Simulation summary

Task: estimate the PBEsol, harmonic, at constant volume result for TcReTa<sub>2</sub> (space group Fm-3m, No. 225).
Answer: constant-volume heat capacity at 298 K (PBEsol, harmonic approximation) 94.0 J/(mol K)

Task: estimate the PBEsol, harmonic, at constant volume result for LuLiO<sub>2</sub> (space group Pmmn, No. 59).
Answer: constant-volume heat capacity at 298 K (PBEsol, harmonic approximation) 81.2 J/(mol K)

Task: estimate the PBEsol, harmonic, at constant volume result for Rh<sub>2</sub>KB<sub>2</sub> (space group I4/mmm, No. 139) (element: K).
Answer: constant-volume heat capacity at 298 K (PBEsol, harmonic approximation) 100.5 J/(mol K)

Task: estimate the PBEsol, harmonic, at constant volume result for Au<sub>4</sub>Pd (space group I4/m, No. 87) (element: Au).
Answer: constant-volume heat capacity at 298 K (PBEsol, harmonic approximation) 122.0 J/(mol K)

Q: What does PBEsol, harmonic, at constant volume give for YbIrH3 (space group Pm-3m) (element: Ir)?
A: The constant-volume heat capacity at 298 K (PBEsol, harmonic approximation) is 74.0 J/(mol K).

Q: What does PBEsol, harmonic, at constant volume give for Ga<sub>2</sub>In<sub>2</sub>Ba (space group I4/mmm, No. 139)?
A: The constant-volume heat capacity at 298 K (PBEsol, harmonic approximation) is 121.5 J/(mol K).

Task: estimate the PBEsol, harmonic, at constant volume result for RhRuSb<sub>2</sub> (space group P2<sub>1</sub>/m, No. 11) (element: Sb).
Answer: constant-volume heat capacity at 298 K (PBEsol, harmonic approximation) 94.8 J/(mol K)

Task: estimate the PBEsol, harmonic, at constant volume result for SrBa<sub>2</sub>Cl<sub>6</sub> (space group I4/mmm, No. 139).
Answer: constant-volume heat capacity at 298 K (PBEsol, harmonic approximation) 216.9 J/(mol K)

Task: estimate the PBEsol, harmonic, at constant volume result for Cd<sub>3</sub>Tl<sub>2</sub>Te<sub>4</sub> (space group P-3m1, No. 164) (element: Tl).
Answer: constant-volume heat capacity at 298 K (PBEsol, harmonic approximation) 221.4 J/(mol K)

Task: estimate the PBEsol, harmonic, at constant volume result for BiK<sub>2</sub>CsF<sub>6</sub> (space group Pmmm, No. 47).
Answer: constant-volume heat capacity at 298 K (PBEsol, harmonic approximation) 233 J/(mol K)

Task: estimate the PBEsol, harmonic, at constant volume result for NaGaTe₂ (space group I4/mcm, No. 140) (element: Na).
Answer: constant-volume heat capacity at 298 K (PBEsol, harmonic approximation) 96.8 J/(mol K)

Task: estimate the PBEsol, harmonic, at constant volume result for CdCsSb (space group P-6m2, No. 187) (element: Cs).
Answer: constant-volume heat capacity at 298 K (PBEsol, harmonic approximation) 73.5 J/(mol K)

Q: What does PBEsol, harmonic, at constant volume give for NbZn2 (space group Fd-3m) (element: Zn)?
A: The constant-volume heat capacity at 298 K (PBEsol, harmonic approximation) is 70.2 J/(mol K).

Task: estimate the PBEsol, harmonic, at constant volume result for PtCaN (space group P4<sub>2</sub>/mmc, No. 131).
Answer: constant-volume heat capacity at 298 K (PBEsol, harmonic approximation) 62.7 J/(mol K)

Task: estimate the PBEsol, harmonic, at constant volume result for Pd<sub>3</sub>Cs<sub>2</sub>Se<sub>5</sub> (space group R-3m, No. 166) (element: Cs).
Answer: constant-volume heat capacity at 298 K (PBEsol, harmonic approximation) 239 J/(mol K)

Q: What does PBEsol, harmonic, at constant volume give for NiTa<sub>2</sub>H (space group I4/mcm, No. 140) (element: H)?
A: The constant-volume heat capacity at 298 K (PBEsol, harmonic approximation) is 72.8 J/(mol K).